{"compound": "Eu1 Se1 Sn1 Te1", "space_group": "R-3m, #166", "method": "GGA-PBEsol", "volume of the conventional unit cell (hexagonal axes, Z = 6) [Å³]": 711.4}
{"compound": "Ga1 Pd2 Sb1 Ti2", "space_group": "Ama2, #40", "method": "r²SCAN", "cell volume (Z = 8) [Å³]": 891.7}